{"formula": "Al12Ce3Ru4", "sg": "No. 194", "case": "v_Ce^0 center, Ce-rich limit", "xc": "r2SCAN meta-GGA", "unrelaxed formation energy [eV]": 3.55, "change of net moment [μB]": 1.1}
{"formula": "MnO7TeV2", "sg": "No. 2", "case": "Va_Te^0 center, Te-rich limit", "xc": "r²SCAN+U", "unrelaxed formation energy [eV]": 6.64, "change of net moment [μB]": -4}
{"formula": "DyHo4Sm3", "sg": "No. 31", "case": "v_Dy^0 center, Dy-rich limit", "xc": "r2SCAN meta-GGA", "unrelaxed formation energy [eV]": 2.04, "change of net moment without 4f moments [μB]": -2.3}
{"formula": "monoclinic wolframite-type copper tungstate", "case": "v_O^0 center, at (0.25, 0.11, 0.87), Wyckoff 4g, in the O-rich regime", "xc": "r2SCAN meta-GGA", "unrelaxed formation energy [eV]": 4.72}
{"formula": "orthorhombic copper germanate", "case": "v_Cu^0 center, Cu-rich limit", "xc": "r²SCAN+rVV10", "unrelaxed formation energy [eV]": 4.53, "change of net moment [μB]": 1}
{"formula": "CuNaTe", "sg": "No. 129", "case": "v_Na^0 center, Na-rich limit", "xc": "r2SCAN meta-GGA", "unrelaxed formation energy [eV]": 1.50}
{"formula": "zinc metavanadate", "sg": "No. 60", "case": "Va_O^0 center, Wyckoff position 8d at (0.25, 0.36, 0.4), in the O-rich limit", "xc": "r2SCAN meta-GGA", "unrelaxed formation energy [eV]": 4.73, "change of net moment [μB]": 2}
{"formula": "B19 MoIr", "sg": "Pmma", "case": "neutral Ir vacancy, Ir-rich", "xc": "r2SCAN meta-GGA", "unrelaxed formation energy [eV]": 3.70, "change of net moment [μB]": 0.0}
{"formula": "AlGa7P8", "sg": "No. 216", "case": "v_P^0 center, Wyckoff 16e, x = 0.88, y = 0.88, z = 0.88, phosphorus-rich growth conditions", "xc": "r2SCAN meta-GGA", "unrelaxed formation energy [eV]": 4.31, "change of net moment [μB]": 1}
{"formula": "CaPtSn", "sg": "No. 62", "case": "v_Ca^0 center, Ca-rich limit", "xc": "r2SCAN meta-GGA", "unrelaxed formation energy [eV]": 3.24, "change of net moment [μB]": 0.0}
{"formula": "zircon-type lanthanum vanadate", "case": "Va_V^0 center, V-rich limit", "xc": "r2SCAN meta-GGA", "unrelaxed formation energy [eV]": 17.70, "change of net moment [μB]": 1}
{"formula": "CCTO (calcium copper titanate)", "case": "v_Ca^0 center, Ca-rich limit", "xc": "r2SCAN meta-GGA", "unrelaxed formation energy [eV]": 9.42, "change of net moment [μB]": 2}
{"formula": "barium metatantalate", "sg": "No. 55", "case": "v_Ba^0 center, Ba-rich limit", "xc": "r2SCAN meta-GGA", "unrelaxed formation energy [eV]": 11.34}
{"formula": "BaLa2Te4", "sg": "No. 62", "case": "v_Ba^0 center, Ba-rich limit", "xc": "r²SCAN+rVV10", "unrelaxed formation energy [eV]": 6.33, "change of net moment [μB]": 0.0}
{"formula": "Sr2TaO3N", "sg": "Cmcm", "case": "neutral Ta vacancy, Ta-rich", "xc": "r2SCAN meta-GGA", "unrelaxed formation energy [eV]": 17.18, "change of net moment [μB]": 1}
{"formula": "hexavanadium tridecaoxide", "sg": "No. 12", "case": "Va_V^0 center, 4i, frac. coords. 0.15 0 0.0, μ_V at the V-rich limit", "xc": "r²SCAN+U", "unrelaxed formation energy [eV]": 9.64, "change of net moment [μB]": -5}
{"formula": "Ir3Si5Y2", "sg": "No. 72", "case": "v_Si^0 center, at (0, 0.23, 0.25), Wyckoff 8g, in the Si-rich regime", "xc": "r2SCAN meta-GGA", "unrelaxed formation energy [eV]": 2.38, "change of net moment [μB]": 0.0}
{"formula": "Nd4PmSe8Tm3", "sg": "No. 166", "case": "v_Pm^0 center, Pm-rich limit", "xc": "r²SCAN+rVV10", "unrelaxed formation energy [eV]": 1.39}
{"formula": "GeS4Si", "sg": "No. 82", "case": "v_S^0 center, S-rich limit", "xc": "r2SCAN meta-GGA", "unrelaxed formation energy [eV]": 2.82, "change of net moment [μB]": 0.0}